Simulation summary

Formula; Space group; Method; Effective density of valence states at 300 K [per cm³]; Distance to the next valence band of its spin [eV]; Distance to the valence top of the other spin [eV]
Li5Fe5Si7O24; P1; r²SCAN+U; 2.3e+20; 0.16; 0.18